DFT results

crystal; space group; system; experiment; theory; remark; result
cubic BaInO6SbSr; F-43m; -; -; r2SCAN; -; ⟨ε_∞⟩ 4.04
27R-SiC; R3m; As on Si's site, site 3a at 0 0 0.3, in the growth that favours it most; -; r2SCAN with HSE06 band edges; -; defect formation energy at mid-gap 1.58 eV
tetragonal AlIrMnTi; I-4m2; -; -; r2SCAN; -; "shear modulus 68.7 GPa; Young's modulus 181 GPa; Poisson's coefficient ν 0.32; D_calc 9.28 g/cm³; bulk modulus 164 GPa; universal elastic anisotropy index 3.9"
Y3C4; P4/mnc; -; -; r2SCAN; -; "D_calc 4.96 g/cm³; energy relative to the most stable decomposition products -8 meV per atom; cohesion energy 6.59 eV/atom; density of states at the Fermi level 0.20 per eV per atom"
triclinic InP2RbSe6; P-1; -; -; r2SCAN+rVV10; -; "hull distance 0.0 meV per atom; cohesion energy 3.24 eV/atom; D_calc 4.44 g/cm³"
monoclinic Ce2MnRb2Se6; C2/m; -; -; r2SCAN+rVV10; -; computed minimum direct band gap 0.59 eV
rhombohedral BiCoS2; R-3m; -; -; HSE06; -; computed bandgap 0.0 eV
wurtzite MgTe; P63mc; on the r2SCAN+rVV10 structure; band gap = 3.49 eV (β, wurtzite, direct); G0W0@PBE; -; computed minimum direct band gap 3.80 eV
tetragonal Au4Mg5Sn; P4/mmm; -; -; r2SCAN; -; "reflectivity (450 nm) 81 %; reflectivity (550 nm) 85 %; reflectivity (633 nm) 86 %; reflectivity (650 nm) 87 %"
tetragonal BC2Sc2; I4/mmm; -; -; r2SCAN; -; "root mean square electron velocity on the Fermi surface 0.45 ×10⁶ m/s; N(E_F) for both spins 0.34 per eV per atom; Eliashberg coupling constant λ 0.31; transport electron-phonon coupling constant 0.35; phonon energy at which the cumulative transport electron-phonon coupling reaches half its total 40 meV; energy below which phonons contribute half of the electrical resistivity at 77 K 27 meV"
MgZn2Al6; C2/m; -; -; r2SCAN; -; "real dielectric function ε_1(633 nm) -44; imaginary part of the dielectric constant at a wavelength of 633 nm 36"
cubic Ir2ZnZr; Fm-3m; -; -; r2SCAN; -; "unscreened free-carrier plasma energy ħω_p 2.12 eV; lowest plasmon excitation energy 14.75 eV; localised surface plasmon Q factor (−ε_1/ε_2) for 633 nm light 0.38; fraction of incident sunlight absorbed by an opaque specimen 43 %; visible light transmittance of a 10 nm film 33 %; average interband ε₂ between 800 and 2500 nm 45"
rhombohedral Ca4CoO6; R-3c; -; -; r2SCAN+U; -; "hull distance 20 meV per atom; D_calc 3.95 g/cm³"
tetragonal AuInTe2; I-42m; -; -; HSE06+SOC; -; intrinsic Seebeck coefficient at 900 K with DOS scattering -911 μV/K
tetragonal CuPdTi2; P4/mmm; -; -; r2SCAN; -; "titanium electric field gradient (V_zz) 0.41 ×10²¹ V/m²; EFG asymmetry parameter η at the Ti site 0.01; magnitude of e²qQ/h at the Ti site 2.48 MHz; Ti NQR frequency ν_NQR (highest line) 0.531 MHz; palladium electric field gradient (V_zz) -3.64 ×10²¹ V/m²; EFG asymmetry parameter η at the Pd site 0.00"
hexagonal MoN2Zn; P63mc; CB electrons; -; r2SCAN+SOC; The undoped crystal's own electrons and holes change the coefficient by 10 μV/K or more up to 10¹⁹ per cm³ at 300 K, up to 10²⁰ at 600 K and up to 10²⁰ at 900 K, and the second set's often at heavier doping and lower temperature too. Those values hang on the gap, and on giving electrons and holes the same relaxation time. r2SCAN usually makes a gap too narrow. HSE06 gives these bands a gap of 0.53 eV; "thermoelectric power at 300 K and a carrier density of 1e+18 cm⁻³ -115 μV/K; thermoelectric power at 300 K and a carrier density of 1e+19 cm⁻³ -227 μV/K; thermoelectric power at 300 K and a carrier density of 1e+20 cm⁻³ -163 μV/K; thermoelectric power at 300 K and a carrier density of 1e+21 cm⁻³ -52 μV/K"
Ca2InGa7; P-4m2; -; -; r2SCAN; -; "orbital-resolved DOS at E_F for Ca 3d (eV⁻¹ per Ca atom) 0.13; orbital-resolved DOS at E_F for In 5s (eV⁻¹ per In atom) 0.078; orbital-resolved DOS at E_F for In 5p (eV⁻¹ per In atom) 0.13; orbital-resolved DOS at E_F for Ga 4s (eV⁻¹ per Ga atom) 0.042; orbital-resolved DOS at E_F for Ga 4p (eV⁻¹ per Ga atom) 0.16"
Sc2TiO5; Pnma; -; -; r2SCAN; -; "average volume of scandium atoms by Bader partitioning 8.7 Å^3; average volume of titanium atoms by Bader partitioning 6.9 Å^3; average volume of oxygen atoms by Bader partitioning 13.0 Å^3"
SrYAgS3; P21/m; -; -; r2SCAN; -; "hole mass along the b-axis 0.44 mₑ; m_h* (2° from a*) 4.8 mₑ; hole effective mass m_h* at 2° from [001] 22 mₑ"
WPtAg; P4/nmm; -; -; HSEsol; -; lowest optical-branch frequency at the BZ center (negative for an imaginary mode) 42.28 cm^-1
trigonal Gd2I2Si; P-3m1; -; -; r2SCAN+rVV10; -; mean atomic volume 33 A^3/atom
Li5VO4; P-1; -; -; HSE06; -; computed minimum direct band gap 3.23 eV
monoclinic O8TlV3; P21/m; -; -; r2SCAN; -; "hole effective mass m_h* at 9° to the [10−1] axis 1.3 mₑ; hole effective mass m_h* at 17° to the [101] axis 1.9 mₑ; hole mass along the b-axis 3.9 mₑ"
orthorhombic CaS4Sc3; Cmmm; -; -; r2SCAN; -; "stiffness matrix element C44 42.1 GPa; stiffness matrix element C55 95.6 GPa; stiffness matrix element C66 42.7 GPa"